| crystal | symmetry | functional | remark | energy relative to the P4/nmm structure [meV/atom] |
|---|---|---|---|---|
| CoVGe | No. 186 | AM05 | doubtful: it includes the strain energy of another functional's geometry | -292.1 |